Computed values

With r2SCAN+rVV10, we obtain for Sn$_{2}$WO$_{5}$ in P2$_{1}$/c (at a temperature of 600 K) a median speed (heat carriers along the best direction) of 1.6 km/s and a median lifetime (heat carriers along the best direction) of 5.3 ps.
Calculations on Fe$_{4}$Al$_{3}$Ge in P4/mmm with r²SCAN yield a magnetic moment of 0.23 μB per atom.
With PET-MAD-S 1.6 (machine-learned potential), we obtain for Mg$_{3}$RuPd$_{2}$InGe$_{2}$ in Amm2 a volume of 16.7 Å³ per atom.
With r2SCAN with HSE06 band edges, we obtain for F on O's site in Zr3O3N2 in Cmcm (site 8f at 0 0.04 0.12) (remark: further charges may be stable) a transition level above valence band (+1/-1) of 3.96 eV and a transition level below conduction band (+1/-1) of 0.12 eV.
Calculations on ordered Cd$_{0.5}$Zn$_{0.5}$O in Cmc2$_{1}$ with r²SCAN yield an electron density of states mass of 0.11 m_e, an effective density of conduction states at 300 K of 9.5e+17 per cm³, a hole mass of 1.1 m_e, a hole density of states mass of 1.9 m_e, an effective density of valence states at 300 K of 6.7e+19 per cm³ and a distance to the next valence band of 0.04 eV.
With r²SCAN, we obtain for YPdAs in P6$_{3}$/mmc an electrons per atom (filled shells, Y 4d) of 1.9, a band centre from the Fermi level (filled shells, Y 4d) of -3.38 eV, an electrons per atom (filled shells, Pd 4d) of 9.2, a band centre from the Fermi level (filled shells, Pd 4d) of -3.89 eV, an electrons per atom (filled shells, As 4s) of 1.5 and a band centre from the Fermi level (filled shells, As 4s) of -12.10 eV.
With r2SCAN+rVV10 and r2SCAN, we obtain for CuAu-ordered copper aluminum diselenide an electron Frohlich coupling of 0.390, an electron polaron binding of 15 meV, an electron polaron mass of 0.23 m_e, a hole Frohlich coupling of 0.714, a hole polaron binding of 27 meV and a hole polaron mass of 0.72 m_e.
With r2SCAN+SOC, we obtain for Fe$_{2}$RuPt$_{8}$ in C2/m a magnetic anisotropy constant of 0.54 MJ/m³, a magnetic hardness parameter of 1.00, a bound on the energy product of 135 kJ/m³ and a spin magnetisation of 0.82 T.
Calculations on a random alloy of Bi$_{2}$Te$_{2}$Se$_{0.867}$S$_{0.133}$ in R-3m with r2SCAN+rVV10 yield a mean nearest neighbour distances (Bi–Se) of 3.09 Å and a mean nearest neighbour distances (Bi–S) of 3.04 Å.
With HSE06, we obtain for Cu$_{4}$CrSe$_{4}$ in I-42m a calculated gap of one spin of 2.77 eV.
With GGA-PBEsol, we obtain for YInSe$_{3}$ in R3c (remark: doubtful) a mean electronic relative permittivity of 10.01 and a long-wavelength refractive index (mean over directions) of 3.164.
Calculations on a (110) slab of Fe$_{4}$PtNi in Pmmm (thickness t = 8.3 Å) with HSE12s yield a density of states within about 0.2 eV of the Fermi level of 0.303 states/eV per atom, a spin polarisation near the Fermi level of -8.35 % and a largest spin moment on one atom of 3.505 μB.
With HSE06 with r2SCAN's spin-orbit shift, we obtain for a vertical PtTeSe/PbI$_{2}$ heterostructure of monolayers a calculated lower sheet's gap of 2.54 eV and a calculated upper sheet's gap of 1.13 eV.
Calculations on an arsenic self-interstitial (As$_\text{i}$) in ordered In$_{0.875}$Al$_{0.125}$As in F-43m with r2SCAN+rVV10 with HSE06 band edges yield a unpaired electrons (charge +3) of 0.00, a unpaired electrons (charge +2) of 1, a unpaired electrons (charge +1) of 0.00 and a unpaired electrons (charge 0) of 1.
With r²SCAN, we obtain for SrLaMnN4 in P21/m a mean Bader basin volume (Sr) of 18.0 Å³, a mean Bader basin volume (La) of 18.7 Å³, a mean Bader basin volume (Mn) of 7.4 Å³ and a mean Bader basin volume (N) of 16.4 Å³.
Calculations on NaMg$_{2}$InSe$_{4}$ in I-42m with r2SCAN+rVV10 shifted to the HSE06 gap yield an onset of direct absorption at 1 per μm of 3.04 eV, a calculated onset above band gap of 0.02 eV, an onset of direct absorption at 10 per μm of 3.77 eV, a direct absorption at 589 nm of 0.00 per μm and an efficiency of an ideal solar cell 0.5 μm thick by direct absorption of 4.1 %.
With PBEsol+DMFT, we obtain for CaCo$_{2}$Si$_{2}$ in I4/mmm ((001) biaxial strain, ε = -2.4%) a largest lasting moment of a d shell in the paramagnet of 0.052 μB, a largest instantaneous moment of a d shell of 1.337 μB and a mass enhancement of the quasiparticles of 1.187.
Calculations on Ti3Ru in Fm-3m (at 7.5 GPa) with BEEF-vdW yield a density of states within about 0.2 eV of the Fermi level of 1.506 states/eV per atom, a mean Fermi velocity of 3.041 10⁵ m/s, a spin polarisation near the Fermi level of -12.18 % and a largest spin moment on one atom of 0.802 μB.
With r²SCAN, we obtain for Ho$_{5}$Os$_{2}$Te$_{2}$ in Cmcm a formation energy of -0.78 eV per atom.
With r2SCAN+SOC, we obtain for holes in La$_{2}$OSeF$_{2}$ in R-3m a Seebeck coefficient at 600 K (doping 1e+18 per cm³) of 629 μV/K, a Seebeck coefficient at 600 K (doping 1e+19 per cm³) of 432 μV/K, a Seebeck coefficient at 600 K (doping 1e+20 per cm³) of 240 μV/K and a Seebeck coefficient at 600 K (doping 1e+21 per cm³) of 96 μV/K.
Calculations on TiCo$_{3}$Ga$_{4}$ in P4/mmm with HSE06 yield a density of states within about 0.2 eV of the Fermi level of 0.235 states/eV per atom, a shear modulus (Hill average) of 102.1 GPa, a Young's modulus (Hill average) of 256.1 GPa, an elastic constant C11 of 310.9 GPa, an elastic constant C12 of 103.7 GPa and an elastic constant C13 of 123.5 GPa.
With HSE06, we obtain for NbW$_{2}$Se$_{2}$S$_{4}$ in R3m a sizes of the largest moments within atomic spheres (Nb) of 0.51 μB.
With HSE06+SOC, we obtain for holes in BaIr$_{2}$B$_{2}$ in I4/mmm a Seebeck coefficient at 600 K (doping 1e+18 per cm³) of 7 μV/K, a Seebeck coefficient at 600 K (doping 1e+19 per cm³) of 7 μV/K, a Seebeck coefficient at 600 K (doping 1e+20 per cm³) of 7 μV/K and a Seebeck coefficient at 600 K (doping 1e+21 per cm³) of 5 μV/K.
With r2SCAN+rVV10 with HSE06 band edges, we obtain for I-4 InPS4(100) on R-3c Ba3W2O9(11-20) a valence offset (film less substrate) of -1.40 eV and a conduction offset (film less substrate) of -2.86 eV.
Calculations on Mg2GaSi in Amm2 with r²SCAN yield a resistivity times mean free path along worst axis of 29.5 ×10⁻¹⁶ Ω m².
Calculations on HfZn$_{3}$ in P6$_{3}$/mmc with r²SCAN yield a width of hyperbolic range of 0.00 eV and a mean interband ε2 from 800 to 2500 nm of 31.
Calculations on tin replacing cadmium (Sn$_\text{Cd}$) in zinc-blende cadmium selenide (sublattice concentration 1/16) with r²SCAN yield a substitution energy of 1.51 eV.
With r²SCAN, we obtain for Ti$_{3}$Fe$_{2}$Ni in P4/mmm a density of states within about 0.4 eV of the Fermi level of 0.792 states/eV per atom and a highest zone-centre vibration of the computed cell of 336.8 cm⁻¹.
Calculations on Mg2CdAs2 in Ibca with r²SCAN yield a magnetic moment of 0.00 μB per atom.
With r2SCAN+rVV10 with HSE06 band edges, we obtain for trigonal PtS$_{2}$(0001)/trigonal MgCl$_{2}$(0001) a valence offset (film less substrate) of 3.09 eV and a conduction offset (film less substrate) of -2.72 eV.
Calculations on diffusion of interstitial manganese in wurtzite aluminum nitride (charge state +2, unpaired electrons: 5) with r²SCAN (remark: this method missed its lab check) yield a migration barrier (within the (0 0 1) plane) of 1.24 eV.
Calculations on KLaNiN$_{2}$ in Pmmn with r²SCAN (remark: the magnetic order is undecided) yield a magnetic moment of 0.00 μB per atom.